DFT results

Al1 Bi1 Ni2 Zr2 [I-42d, tetragonal], electron transport by HSE06 + SOC -> S at carrier concentration 1e+18 cm⁻³ and T = 600 K -571 μV/K, S at carrier concentration 1e+19 cm⁻³ and T = 600 K -411 μV/K, S at carrier concentration 1e+20 cm⁻³ and T = 600 K -226 μV/K, S at carrier concentration 1e+21 cm⁻³ and T = 600 K -77 μV/K
scheelite-type silver perrhenate, holes by r2SCAN + SOC (remark: The holes are so heavy that they may hop rather than move in bands, which the calculation assumes) -> S at carrier concentration 1e+18 cm⁻³ and T = 600 K 843 μV/K, S at carrier concentration 1e+19 cm⁻³ and T = 600 K 645 μV/K, S at carrier concentration 1e+20 cm⁻³ and T = 600 K 446 μV/K, S at carrier concentration 1e+21 cm⁻³ and T = 600 K 247 μV/K
L12 LuAl3 [Pm-3m, cubic], electron transport by HSE06 + SOC -> S at carrier concentration 1e+18 cm⁻³ and T = 600 K 1 μV/K, S at carrier concentration 1e+19 cm⁻³ and T = 600 K 1 μV/K, S at carrier concentration 1e+20 cm⁻³ and T = 600 K 1 μV/K, S at carrier concentration 1e+21 cm⁻³ and T = 600 K 1 μV/K
olivine-type Mg2SiS4, electron transport by r2SCAN + SOC -> S at carrier concentration 1e+18 cm⁻³ and T = 600 K -510 μV/K, S at carrier concentration 1e+19 cm⁻³ and T = 600 K -314 μV/K, S at carrier concentration 1e+20 cm⁻³ and T = 600 K -145 μV/K, S at carrier concentration 1e+21 cm⁻³ and T = 600 K -64 μV/K
In3 S8 Ti1 Y3 [R-3m, rhombohedral], holes by r2SCAN + SOC (remark: The undoped crystal's own electrons and holes change the coefficient by 10 μV/K or more up to 10¹⁹ per cm³ at 300 K, up to 10¹⁹ at 600 K and up to 10²⁰ at 900 K, and the second set's often at heavier doping and lower temperature too. Those values hang on the gap, and on giving electrons and holes the same relaxation time. r2SCAN usually makes a gap too narrow. HSE06 gives these bands a gap of 0.30 eV) -> S at carrier concentration 1e+18 cm⁻³ and T = 600 K 66 μV/K, S at carrier concentration 1e+19 cm⁻³ and T = 600 K 79 μV/K, S at carrier concentration 1e+20 cm⁻³ and T = 600 K 90 μV/K
La2Ti2SiO9 [C2/m], holes by HSE06 + SOC -> S at carrier concentration 1e+18 cm⁻³ and T = 600 K 739 μV/K, S at carrier concentration 1e+19 cm⁻³ and T = 600 K 540 μV/K, S at carrier concentration 1e+20 cm⁻³ and T = 600 K 342 μV/K, S at carrier concentration 1e+21 cm⁻³ and T = 600 K 150 μV/K
O9 Pb3 Ti2 Zr1 [Pmm2, orthorhombic], holes by HSE06 + SOC -> S at carrier concentration 1e+18 cm⁻³ and T = 600 K 577 μV/K, S at carrier concentration 1e+19 cm⁻³ and T = 600 K 379 μV/K, S at carrier concentration 1e+20 cm⁻³ and T = 600 K 192 μV/K, S at carrier concentration 1e+21 cm⁻³ and T = 600 K 58 μV/K
C10H8CdCl2N2 [Pban, orthorhombic], electron transport by r2SCAN + SOC (remark: The electrons are so heavy that they may hop rather than move in bands, which the calculation assumes) -> S at carrier concentration 1e+18 cm⁻³ and T = 600 K -738 μV/K, S at carrier concentration 1e+19 cm⁻³ and T = 600 K -539 μV/K, S at carrier concentration 1e+20 cm⁻³ and T = 600 K -340 μV/K, S at carrier concentration 1e+21 cm⁻³ and T = 600 K -134 μV/K